Computed values

compound, symmetry, method, remark, result
tetragonal InAlP2, P-4m2, GFN1-xTB (tight binding), -, cell volume V 95.00 Å³; number of formula units Z 1
tetragonal Rb2MgBr2Cl2, I4/mmm, r2SCAN+SOC, -, cell volume (Z = 2) 431.1 Å³; volume per atom 30.80 Å³
Ce(TeO3)2, P21/c, DFT (r2SCAN), -, volume of the unit cell 556.9 Å³; number of formula units Z 4
orthorhombic Sn6PbGeSi4, C222, DFT-PBEsol, doubtful: it relaxed to a cell whose proportions differ from the given one's by over 8%, volume of the unit cell (Z = 2) 690.9 Å³
rhombohedral In2NAs, R3m, DFT-PBEsol, -, unit cell volume (hexagonal axes) 254.9 Å³; number of atoms in the cell 12
orthorhombic Cs6Pd2Pt, Cmcm, DFT-PBE, -, unit cell volume (Z = 4) 1545 Å³
K3AuC4N4, R3c, r2SCAN0, -, unit cell volume (hexagonal axes) 1449 Å³; number of formula units Z 6
tetragonal RuNiSi4, P4/mmm, MACE-MPA-0 (machine-learned potential), doubtful: it relaxed to a cell whose proportions differ from the given one's by over 8%, unit cell volume (Z = 1) 86.15 Å³
ScAg2Al, Fm-3m, PET-OMat-S (machine-learned potential), -, conventional cell volume 287.9 Å³; number of formula units Z 4; volume per atom 17.99 Å³
PdZrF8, Pc, r2SCAN+rVV10, -, volume of the conventional unit cell 960.8 Å³; number of atoms in the cell 80
triclinic Zn2Cd2SeS3, P1, DFT (r2SCAN), -, volume of the conventional unit cell 178.8 Å³; number of formula units Z 1
orthorhombic SrY2Ge2Te, Pmmn, DFT (r2SCAN), -, cell volume 327.2 Å³; number of formula units Z 2; volume per atom 27.27 Å³
FeCo2Al, Fm-3m, DFT-PBEsol, -, unit cell volume 177.8 Å³; number of formula units Z 4
rhombohedral CaMgGe2Si2, R3m, PET-OMat-S (machine-learned potential), -, "volume of the conventional unit cell (hexagonal axes, Z = 3) 390.3 Å³; volume per atom 21.68 Å³"
orthorhombic BiGaSe, Pnma, r2SCAN+rVV10, -, cell volume (12 atoms) 331.8 Å³
monoclinic V3B4, C2/m, DFT (r2SCAN), -, conventional cell volume (Z = 2) 118.1 Å³
rhombohedral Y2InC, R-3m, DFT (r2SCAN), -, "unit cell volume (hexagonal axes, 12 atoms) 274.4 Å³"
LaLiSi, P63/mmc, PET-OMAD-S (machine-learned potential), -, unit cell volume (6 atoms) 131.1 Å³
BaAu4Sb2, R-3m, PET-OMAD-S (machine-learned potential), -, volume of the unit cell (hexagonal axes) 491.6 Å³; number of formula units Z 3; volume per atom 23.41 Å³
BiZn8O5(BO3)2(OH)3, C2, r2SCANh, -, conventional cell volume 702.8 Å³; number of formula units Z 2
rhombohedral RbNaF2, R-3m, r2SCAN+rVV10, -, unit cell volume (hexagonal axes) 196.9 Å³; number of formula units Z 3
Sr2Al2SiO7, P21, DFT (r2SCAN), -, volume of the unit cell 323.8 Å³; number of atoms in the cell 24; volume per atom 13.49 Å³
tetragonal Ba2SrCa7Zn2, I4mm, DFT (r2SCAN), -, cell volume 974.8 Å³; number of formula units Z 2
cubic Mn2WAl, Fm-3m, DFT (r2SCAN), -, unit cell volume (Z = 4) 228.2 Å³